DFT results

When magnesium incorporated on the lanthanum sublattice in triclinic La4Zr3O12 (space group P1) (site 1a at 0.56 0.09 0.26, in the growth that favours it most) is calculated with r²SCAN with HSE06 band edges (remark: further charges may be stable), the formation energy (EF = Eg/2) is 0.77 eV.